According to OFR2, Ga3As2Sb (P-3m1) has a unit cell volume (6 atoms) of 120.7 Å³ and a volume per atom of 20.12 Å³.
At the r2SCAN level, IrRhCdPb (F4̄3m, no. 216) shows a unit cell volume of 277.9 Å³ and a number of atoms in the cell of 16.
According to MACE-MPA-0 (machine-learned potential), RuNiAl₂ (P4/mmm, no. 123) has a conventional cell volume (Z = 1) of 51.62 Å³ and a volume per atom of 12.90 Å³.
According to r2SCAN, CaLaPd₂P₂ (P6₃/mmc, no. 194) has a conventional cell volume of 245.2 Å³, a number of formula units Z of 2 and a volume per atom of 20.43 Å³.
At the PBE level, cubic perovskite BaMoO₃ shows a volume of the unit cell (5 atoms) of 67.67 Å³.
At the r²SCAN+rVV10 level, NaSr₃NbO₆ (R3̄c, no. 167) shows a unit cell volume (hexagonal axes, Z = 6) of 948.4 Å³.
According to rev-vdW-DF2, AsOCl₃ (P2₁/m, no. 11) has a unit cell volume of 296.7 Å³ and a number of atoms in the cell of 10.
At the EAM (force field) level, TaPdCu₄ (F4̄3m, no. 216) shows a cell volume (Z = 4) of 315.4 Å³ and a volume per atom of 13.14 Å³.
According to PBEsol, HfTiSiGe (Pmmm) has a volume of the unit cell of 64.97 Å³, a number of atoms in the cell of 4 and a volume per atom of 16.24 Å³.
At the r2SCAN level, Mg₆WN₈Se (Pm, no. 6) shows a cell volume V of 200.2 Å³ and a number of formula units Z of 1.
According to PBEsol, SrPd2Si2 (P4/nmm) has a volume of the conventional unit cell of 180.7 Å³ and a number of formula units Z of 2.
According to r2SCAN, MnTiS3 (R-3) has a unit cell volume (hexagonal axes, Z = 6) of 554.7 Å³.
According to PBE+D3(BJ), kawazulite (Bi₂SeTe₂) has a conventional cell volume (hexagonal axes) of 475.8 Å³ and a number of atoms in the cell of 15.
According to PBE, NaBO₂ (Amm2, no. 38) has a unit cell volume (Z = 2) of 92.13 Å³.
According to PBEsol, Sr₂In₂S₅ (Ima2, no. 46) has a unit cell volume (36 atoms) of 920.0 Å³ and a volume per atom of 25.56 Å³.
At the HSE06 level, BeZnSiGeAs₄ (I4̄, no. 82) shows a unit cell volume of 330.7 Å³, a number of atoms in the cell of 16 and a volume per atom of 20.67 Å³.
At the PBEsol level, Na₅Li₃HfO₆ (R3, no. 146) shows a conventional cell volume (hexagonal axes, Z = 3) of 529.0 Å³.
According to r²SCAN+rVV10, K₂LiGaAs₂ (Ibam, no. 72) has a unit cell volume (Z = 4) of 588.7 Å³ and a volume per atom of 24.53 Å³.
At the r2SCAN level, Mg₃Hg₃Zn₂Se₈ (Cmm2, no. 35) shows a unit cell volume of 847.9 Å³ and a number of formula units Z of 2.
At the r2SCAN level, Sr₂Nb₂O₅ (Ibam, no. 72) shows a unit-cell volume of 2049 Å³, a number of atoms in the cell of 144 and a volume per atom of 14.23 Å³.
At the SevenNet-0 (machine-learned potential) level, hcp Zr shows a unit-cell volume (2 atoms) of 46.95 Å³ and a volume per atom of 23.48 Å³.
According to PBEsol, Mg₃Cd₂ZnTe₆ (P4̄m2, no. 115) has a cell volume of 392.3 Å³ and a number of atoms in the cell of 12.
According to r2SCAN, AlP (Fd3̄, no. 203) has a unit-cell volume of 6568 Å³, a number of atoms in the cell of 192 and a volume per atom of 34.21 Å³.
According to MACE-MPA-0 (machine-learned potential), CaAg2O4 (I41/a) has a cell volume V of 369.4 Å³, a number of formula units Z of 4 and a volume per atom of 13.19 Å³.
According to MACE-MPA-0 (machine-learned potential), Ag₄Zn₂SnSiO₈ (P1, no. 1) has a unit cell volume (16 atoms) of 232.7 Å³.
According to HSE06, Na₄MgIn₂TiS₈ (C2/m, no. 12) has a volume of the conventional unit cell of 641.0 Å³ and a number of atoms in the cell of 32.
At the SevenNet-l3i5 (machine-learned potential) level, Pt₆Cu₈SnPb (P1̄, no. 2) shows a unit cell volume of 235.4 Å³ and a number of formula units Z of 1.
According to PBE+D4, CdSe5 (Pmn21) has a volume of the conventional unit cell (Z = 2) of 382.3 Å³.
At the GFN1-xTB (tight binding) level, In₄N₃P (Cm, no. 8) shows a unit cell volume of 627.8 Å³ and a number of formula units Z of 4.
According to PET-OMAD-S (machine-learned potential), Ge₃Si₃N₈ (Cc, no. 9) has a unit cell volume of 641.8 Å³, a number of atoms in the cell of 56 and a volume per atom of 11.46 Å³.
At the r2SCAN level, La₂Ni₂Cd (Cmmm, no. 65) shows a unit cell volume (10 atoms) of 229.7 Å³.
According to r2SCAN, Ca2SF2 (I4/mmm) has a unit cell volume of 164.5 Å³ and a number of atoms in the cell of 10.